First-principles data

- La4Sb3As [Pm-3m]: GGA-PBEsol transverse speed of sound in a polycrystal 2.275 km/s, elastic Debye temperature 236.5 K